Q: What does PBEsol+DMFT give for the (10-10) surface plane of ScNiSn [P-62m] (film thickness 6.2 Å)?
A: The Sommerfeld coefficient γ is 6.789 mJ/(mol K²).

Task: estimate the PBEsol+DMFT result for NiPt [P4/mmm] (keeping the RuPt lattice).
Answer: Sommerfeld coefficient γ 20.76 mJ/(mol K²)
In experiments on unstrained Pt0.5Ni0.5 (alloy, disordered fcc, Fm-3m), the Sommerfeld coefficient is 12.81 mJ/(mol K²) (polycrystal, disordered, low-temperature specific heat).